Simulation summary

We ran DD-r2SCANH with spin-orbit coupling on HgIn$_{4}$P$_{4}$S [R3m, #160] and found that its energy by which the lowest direct gap exceeds the band gap with the DD-r2SCANH functional is 0.00 eV.
When cation-ordered rock-salt Li$_{3}$NbO$_{4}$ is calculated with DD-r2SCANH with spin-orbit coupling, the energy by which the lowest direct gap exceeds the band gap with the DD-r2SCANH functional is 0.00 eV.
We ran DD-r2SCANH with spin-orbit coupling on SrAg2GeS4 [I222] and found that its energy by which the lowest direct gap exceeds the band gap with the DD-r2SCANH functional is 0.17 eV.